Simulation summary

Cu2MgSiSe4 (Pmn21) by HSE06+D3 => unit cell volume 339.8 Å³, number of atoms in the cell 16
BrCsI (I4/mmm, tetragonal) by r2SCANh => unit cell volume 601.7 Å³, number of atoms in the cell 12